{"formula": "Fm-3m SrF2(111) on R3c BaB2O4(11-20)", "xc": "r2SCAN+rVV10", "ideal work of separation (W_sep) [J m-2]": 0.622, "minimum interfacial distance [Å]": 2.39, "interface dipole (ID) [eV]": 0.417}
{"formula": "CuGaMnZn", "sg": "F-43m, cubic", "xc": "r2SCAN", "Re εr at 633 nm wavelength": 0.09, "imaginary permittivity ε″ at 633 nm": 15}
{"formula": "film of KCuO2 (010) on Si (111), lattice match 2", "xc": "r2SCAN+rVV10", "minimum interfacial distance [Å]": 3.34}
{"formula": "diamond cubic Si", "sg": "Fd-3m", "case": "holes", "xc": "r2SCAN + SOC", "remark": "The undoped crystal's own electrons and holes change the coefficient by 10 μV/K or more up to 10¹⁹ per cm³ at 900 K, and the second set's often at heavier doping and lower temperature too. Those values hang on the gap, and on giving electrons and holes the same relaxation time. r2SCAN usually makes a gap too narrow. HSE06 gives these bands a gap of 1.13 eV", "absolute Seebeck coefficient S(T = 900 K) at doping level N = 1e+18 cm⁻³ [μV/K]": 179, "absolute Seebeck coefficient S(T = 900 K) at doping level N = 1e+19 cm⁻³ [μV/K]": 435, "absolute Seebeck coefficient S(T = 900 K) at doping level N = 1e+20 cm⁻³ [μV/K]": 262, "absolute Seebeck coefficient S(T = 900 K) at doping level N = 1e+21 cm⁻³ [μV/K]": 98}
{"formula": "Ge2Nd2Zn15", "sg": "R-3m, rhombohedral", "xc": "r2SCAN", "formation energy [eV per atom]": -0.2}
{"formula": "C6HfNb2Ta3", "sg": "P3m1, trigonal", "xc": "r2SCAN", "atomic volume [Å³/atom]": 11}
{"formula": "Ca2F8Rh", "sg": "C2/m, monoclinic", "xc": "r2SCAN", "atomic volume [Å³/atom]": 13}
{"formula": "Al3B4CdO12", "sg": "R32, rhombohedral", "xc": "r2SCAN", "DOS(EF) [per eV per atom]": 0.13}
{"formula": "K3La2O6Tl", "sg": "C2/m, monoclinic", "xc": "r2SCAN", "potassium 3p occupation number per atom": 6.0, "mean energy of the filled potassium 3p states measured from the valence band edge [eV]": -12.18, "thallium 6s occupation number per atom": 0.9, "mean energy of the filled thallium 6s states measured from the valence band edge [eV]": -4.73, "thallium 6p occupation number per atom": 0.7, "mean energy of the filled thallium 6p states measured from the valence band edge [eV]": -1.96}
{"formula": "orthorhombic-I hafnium oxide", "sg": "Pbca, orthorhombic", "case": "Hf_i center", "xc": "HSE06", "zero-phonon energy for hole capture at a centre of charge +3 [eV]": 3.69, "reorganization energy for hole capture by the q = +3 defect [eV]": 0.71, "mean phonon energy ħω for hole capture at q = +3 [meV]": 74, "classical hole capture barrier from the configuration coordinate diagram (initial charge +3) [eV]": 3.10, "photoluminescence peak energy for radiative recombination of a valence-band hole with the defect in charge state +3 [eV]": 2.98, "photoluminescence linewidth at room temperature for recombination of a valence-band hole with the defect in charge state +3 [eV]": 0.57}
{"formula": "InLa2Sn2", "sg": "P4/mbm, tetragonal", "xc": "r2SCAN", "worst-axis ρ0λ [×10⁻¹⁶ Ω m²]": 30.0}
{"formula": "germanium disulfide (GeS2)", "sg": "P42/nmc, tetragonal", "xc": "r2SCAN + SOC", "a-axis electrical conductivity per relaxation time σ/τ of the undoped material at 900 K [×10¹⁸ per Ω m s]": 0.0012, "σc/τ (undoped, 900 K) [×10¹⁸ per Ω m s]": 0.00056}